Simulation summary

Formula & Symmetry & Method & Result \\
\hline
orthorhombic calcium cobalt hydride (CaCoH$_{4}$) & #63 & r²SCAN & unit cell volume (24 atoms) 202.1 Å³; volume per atom 8.420 Å³ \\
VSi2 & I4/mmm & PBE & cell volume (6 atoms) 77.57 Å³; volume per atom 12.93 Å³ \\